Simulation summary

With r2SCAN, we obtain for Pd$_3$Y$_2$Ge$_5$ [Ibam] an interband ε2 (0.5 eV) of 82, an interband ε2 (0.75 eV) of 55, an interband ε2 (1 eV) of 34, an interband ε2 (1.25 eV) of 28, an interband ε2 (1.5 eV) of 25 and an interband ε2 (2 eV) of 19.

Calculations on ZnRh$_2$La$_3$ [P4/mmm] with r2SCAN yield an interband ε2 (0.5 eV) of 52, an interband ε2 (0.75 eV) of 49, an interband ε2 (1 eV) of 45, an interband ε2 (1.25 eV) of 30, an interband ε2 (1.5 eV) of 28 and an interband ε2 (2 eV) of 18.

Calculations on GaInRh$_2$ [P4/mmm] with r2SCAN yield an interband ε2 (3 eV) of 12 and an interband ε2 (5 eV) of 5.8.

With r2SCAN, we obtain for In$_4$AuAg [P4/mmm] an interband ε2 (3 eV) of 5.5 and an interband ε2 (5 eV) of 2.6.